{"compound": "CsCl-type AlIr", "method": "PBEsol + spin-orbit coupling", "superconducting critical temperature T_c at μ* = 0.10 [K]": 0.00, "superconducting critical temperature T_c at μ* = 0.16 [K]": 0.00}
{"compound": "ZnPd5P", "space_group": "P4/mmm, #123", "method": "DFT-r2SCAN", "superconducting critical temperature T_c at μ* = 0.10 [K]": 0.00, "superconducting critical temperature T_c at μ* = 0.16 [K]": 0.00}
{"compound": "Ag2IrMg2", "space_group": "I4/mmm, #139", "method": "DFT-r2SCAN", "superconducting critical temperature T_c at μ* = 0.10 [K]": 0.00, "superconducting critical temperature T_c at μ* = 0.16 [K]": 0.00}
{"compound": "Sc6YS8", "space_group": "Fm-3m, #225", "method": "DFT-r2SCAN", "superconducting critical temperature T_c at μ* = 0.10 [K]": 1.4, "superconducting critical temperature T_c at μ* = 0.16 [K]": 0.27}
{"compound": "tricopper silicide", "space_group": "Imm2, #44", "method": "DFT-r2SCAN", "superconducting critical temperature T_c at μ* = 0.10 [K]": 0.00, "superconducting critical temperature T_c at μ* = 0.16 [K]": 0.00}